Simulation summary

indium vanadium iodide (InVI3) (#161) by r2SCAN+U+rVV10 -> crystallographic density Dx 5.17 g/cm^3, formation energy with respect to competing phases 112 meV/atom
Ir-Pt compound IrPt3 (#221) by PET-OMAD-S (machine-learned potential) -> formation energy per atom 0.06 eV atom⁻¹